formula & space group & case & theory & remark & result \\
\hline
Au₃Mg₂Y₂Zn & I4mm & - & r2SCAN+SOC & - & E_form -0.65 eV/atom \\
RuSSb & P2₁/c & positive charge carriers (holes) & r2SCAN + spin-orbit coupling & The undoped crystal's own electrons and holes change the coefficient by 10 μV/K or more up to 10¹⁹ per cm³ at 900 K, and the second set's often at heavier doping and lower temperature too. Those values hang on the gap, and on giving electrons and holes the same relaxation time. r2SCAN usually makes a gap too narrow. HSE06 gives these bands a gap of 1.49 eV & thermopower at room temperature for a doping level of 1e+18 cm⁻³ 636 uV/K; thermopower at room temperature for a doping level of 1e+19 cm⁻³ 440 uV/K; thermopower at room temperature for a doping level of 1e+20 cm⁻³ 262 uV/K; thermopower at room temperature for a doping level of 1e+21 cm⁻³ 116 uV/K \\